lithium selenoindate (space group Pna21) was studied in r²SCAN+rVV10 and r²SCAN, where its elastic constant (C44) equals 13.3 GPa, its elastic constant (C55) equals 11.9 GPa and its elastic constant (C66) equals 14.5 GPa.
Sn6SiGe3 (space group Imm2) (at 1 GPa) was studied in HSE06, where its calculated band gap equals 0.0 eV.
InGaN2 (space group Pmc21) was studied in r²SCAN with spin–orbit coupling (remark: The undoped crystal's own electrons and holes change the coefficient by 10 μV/K or more up to 10¹⁸ per cm³ at 900 K, and the second set's often at heavier doping and lower temperature too. Those values hang on the gap, and on giving electrons and holes the same relaxation time. r2SCAN usually makes a gap too narrow. HSE06 gives these bands a gap of 1.60 eV), where its undoped Seebeck coefficient (600 K) equals -582 μV/K and its undoped Seebeck coefficient (900 K) equals -388 μV/K.
Within r²SCAN+rVV10 with HSE06 band edges, Mo(110) on top of fluorite-type ThO2(111) is found to have an electron barrier of 1.95 eV.
GaCrSbO6 (space group P42nm) (T = 600 K) was studied in r²SCAN+U, where its frequency below which heat is carried in 100 nm grains (50%) equals 111 cm-1 and its frequency below which heat is carried in 100 nm grains (90%) equals 273 cm-1.
Sr3IrO6 (space group R-3) (T = 300 K) was studied in r2SCAN, where its frequency below which heat is carried in 100 nm grains (50%) equals 56 cm-1 and its frequency below which heat is carried in 100 nm grains (90%) equals 142 cm-1.
Within r2SCAN, Cu3TaTe2S2 (space group Cmm2) is found to have a strongest Raman line of 218 cm-1, a strongest Raman line percent of area of 32, a strongest Raman line efficiency of 2600 ×10⁻⁹ per cm per sr, a total Raman efficiency of 8300 ×10⁻⁹ per cm per sr and a mean electronic permittivity of 7.21.
Within HISS, cesium tetrafluoromanganate(II) (space group I4/mmm) (remark: not the ground state) is found to have an elastic Debye temperature of 223.6 K.
LaFeCo2 (space group R-3m) was studied in r2SCAN, where its absorption of a small sphere in water (400 to 700 nm) equals 14 μm²/μm³ and its absorption of a small sphere in water (700 to 1350 nm) equals 4.6 μm²/μm³.
Sr4Zr4O11 (space group Pm) (T = 300 K) was studied in r2SCAN, where its frequency below which heat is carried (50%) equals 65 cm-1 and its frequency below which heat is carried (90%) equals 343 cm-1.
Within r2SCAN, Mn4Fe2PbSn (space group P-4m2) (remark: not the ground state) is found to have a net moment of 2.3 μB per atom.
Within HSE06, Ti2VB2 (space group P4/mbm) is found to have a lowest optical phonon at the zone centre (negative if imaginary) of 209.2 cm⁻¹.
Tl4SmY3S8 (space group R-3m) was studied in r²SCAN+rVV10, where its volume equals 26 Å³ per atom.
Within r²SCAN0, Mg8WO4(SO4)7 (space group Cm) is found to have a calculated band gap of 7.9 eV.
Within B3LYP, tetragonal spinel LiZnNbO4 (space group P4322) is found to have an energy of formation of -2.5 eV per atom.
MoCrPt14 (space group P4/mmm) was studied in r2SCAN, where its net moment equals 0.0 μB per atom.
BaIn2 (space group P6/mmm) was studied in LDA, where its elastic Debye temperature equals 188.6 K.
Zn11Sn (space group I41/amd) was studied in r2SCAN, where its calculated band gap with spin-orbit coupling equals 0.00 eV.
Within HSE06, the (110) Rb2AcOsO6 surface (space group Fm-3m) (t_film = 12.3 Å) is found to have a density of states within about 0.2 eV of the Fermi level of 0.386 states/eV per atom.
Within r²SCAN+U, AgMnV2O7 (space group C2) (at 300 K) is found to have a median free path (heat carriers) of 1.2 nm, a median speed (heat carriers) of 2.0 km/s and a median lifetime (heat carriers) of 0.73 ps.
Hf2SiGeO8 (space group C222) was studied in r²SCAN+D3(BJ) (remark: doubtful: it includes the strain energy of another functional's geometry), where its energy of formation equals -2.9 eV per atom.
Within r²SCAN+U, Y2NiPdO6 (space group P21/c) is found to have an energy above hull of 4 meV/atom and a density of 6.44 g/cm³.
Within r²SCAN+rVV10, C14H14Br2O2Se (space group P-1) is found to have an energy above hull of 213 meV/atom, a cohesive energy of 4.72 eV/atom and a density of 2.06 g/cm³.
Within r2SCAN, Sc4FeGa (space group P-1) is found to have a field gradient Vzz (Fe) of -4.36 ×10²¹ V/m², a field gradient's asymmetry (Fe) of 0.38, a field gradient Vzz (Ga) of 7.73 ×10²¹ V/m², a field gradient's asymmetry (Ga) of 0.24, a quadrupole coupling size (Ga) of 31.9 MHz and a highest NQR line (Ga) of 16.1 MHz.
Interstitial Cl in zinc-blende InAs (space group F-43m) (in the growth that favours it most) was studied in r²SCAN+rVV10 with HSE06 band edges, where its formation energy with Fermi level at valence band top (charge +1) equals 1.87 eV, its formation energy with Fermi level at valence band top (charge 0) equals 2.29 eV and its formation energy with Fermi level at valence band top (charge -1) equals 3.16 eV.
LaPtCuSi2 (space group I-4m2) was studied in r2SCAN, where its field gradient's asymmetry (La) equals 0.00, its field gradient Vzz (Si) equals 1.74 ×10²¹ V/m² and its field gradient's asymmetry (Si) equals 0.19.
V5Mn4Fe (space group P4/mmm) was studied in r2SCAN (remark: may be wrong, to judge by measurements), where its Curie temperature equals 2650 K, its mean field temperature equals 3670 K, its Curie Weiss temperature equals -6680 K and its magnon bandwidth equals 934 meV.
GeAs2O7 (space group P-1) was studied in r2SCAN, where its electrons per atom (filled shells, As 4p) equals 1.2, its band centre from the valence band top (filled shells, As 4p) equals -5.01 eV, its electrons per atom (filled shells, O 2p) equals 4.9 and its band centre from the valence band top (filled shells, O 2p) equals -2.53 eV.
Within r²SCAN+U, NaCoPO4 (space group Pnma) is found to have an electron density of states mass of 40 m_e, an effective density of conduction states at 300 K of 6.5e+21 per cm³, a distance to the next conduction band of its spin of 0.00 eV, a hole mass of 6.2 m_e, a hole density of states mass of 8.6 m_e and an effective density of valence states at 300 K of 6.3e+20 per cm³.
rock-salt lead monosulfide was studied in r²SCAN+rVV10 and r²SCAN, where its electron Frohlich coupling equals 0.586, its electron polaron binding equals 16 meV, its electron polaron mass equals 0.19 m_e, its hole Frohlich coupling equals 0.540, its hole polaron binding equals 15 meV and its hole polaron mass equals 0.16 m_e.
Within r²SCAN+U, Ag5CoF8 (space group I-4) is found to have a Curie temperature of 20 K, a mean field temperature of 29 K, a Curie Weiss temperature of 14 K, a magnon bandwidth of 23 meV, a spin wave stiffness of 22 meV Å² and an exchange stiffness of 0.19 pJ/m.
Within r2SCAN, amorphous Cr50Al25C25 (remark: a learned potential made the glass) is found to have a Kubo-Greenwood resistivity at 300 K of 222 μΩ cm.